First-principles data

AgIn8 in I4/mmm / DFT (PBEsol) / unit cell volume: 436.1 Å³ / number of formula units Z: 2